At the r2SCAN+rVV10 level, MoRuIn2Se6 (space group P21/c) shows a total magnetic moment of 0.00 μB/formula unit.